DFT results

According to DFT (r2SCAN), CaRh2Zn9 [I41/amd] has an interband ε2 (3 eV) of 12 and an interband ε2 (5 eV) of 4.9.

According to DFT (r2SCAN), BaRuIrSi2 [I-4m2] has an interband ε2 (3 eV) of 11 and an interband ε2 (5 eV) of 6.4.

At the DFT (r2SCAN) level, Ir4Zn2GaGe [P4/mmm] shows an interband ε2 (3 eV) of 13 and an interband ε2 (5 eV) of 7.7.

According to DFT (r2SCAN), NiRh4Ga5 [P4/mmm] has an interband ε2 (3 eV) of 11 and an interband ε2 (5 eV) of 5.6.

According to DFT (r2SCAN), Fe2MnAl [P4/mmm] has an interband ε2 (3 eV) of 12 and an interband ε2 (5 eV) of 6.5.

At the DFT (r2SCAN) level, AuIn2Ga2 [P4/mbm] shows an interband ε2 (0.5 eV) of 136, an interband ε2 (0.75 eV) of 82, an interband ε2 (1 eV) of 56, an interband ε2 (1.25 eV) of 50, an interband ε2 (1.5 eV) of 41 and an interband ε2 (2 eV) of 28.

At the DFT (r2SCAN) level, Y2RhPdGa4 [Amm2] shows an interband ε2 (0.5 eV) of 47, an interband ε2 (0.75 eV) of 30, an interband ε2 (1 eV) of 19, an interband ε2 (1.25 eV) of 21, an interband ε2 (1.5 eV) of 24 and an interband ε2 (2 eV) of 17.

According to r2SCAN+rVV10, La6SbP3S2 [C2/m] has an interband ε2 (0.5 eV) of 4.1, an interband ε2 (0.75 eV) of 1.7, an interband ε2 (1 eV) of 1.2, an interband ε2 (1.25 eV) of 1.4, an interband ε2 (1.5 eV) of 2.1 and an interband ε2 (2 eV) of 4.1.

At the DFT (r2SCAN) level, Tb3Cu4Ge4 [Immm] shows an interband ε2 (3 eV) of 17 and an interband ε2 (5 eV) of 9.6.

According to DFT (r2SCAN), ScHfCo2 [P4/mmm] has an interband ε2 (3 eV) of 19 and an interband ε2 (5 eV) of 12.

At the DFT (r2SCAN) level, LaTiIr2Al [I-4m2] shows an interband ε2 (3 eV) of 18 and an interband ε2 (5 eV) of 9.1.

At the DFT (r2SCAN) level, YMg4Ni [Pmma] shows an interband ε2 (0.5 eV) of 81, an interband ε2 (0.75 eV) of 53, an interband ε2 (1 eV) of 38, an interband ε2 (1.25 eV) of 31, an interband ε2 (1.5 eV) of 27 and an interband ε2 (2 eV) of 20.